Formula, Space group, Functional, Remark, K_0 [GPa]
Ca2GeS4, Pnma, r2SCAN+rVV10, -, 46
IrAuTe4, P2/m, r2SCAN+rVV10, -, 44
Ru6Ca4O19, I23, r2SCAN meta-GGA, -, 106
Mo2Zr7Sc3N12, C2/m, r2SCAN meta-GGA, -, 257
Ca2MgS3, P-3m1, r2SCAN meta-GGA, -, 66
ordered In0.75Ga0.25TaO4, C2, PET-OMat-S (machine-learned potential), -, 170
AgCu, P21/m, EAM (force field), doubtful, 114
Cs4UO11C3, C2/c, r2SCAN meta-GGA, -, 25
Ga5Zn3La2, P-4m2, r2SCAN meta-GGA, -, 77
ZnPt3V2, P4/mmm, DFT (PBEsol), -, 240
Mg2OS, Pmmn, r2SCAN meta-GGA, -, 100
monoclinic copper germanium sulphide, -, r2SCAN+rVV10, -, 86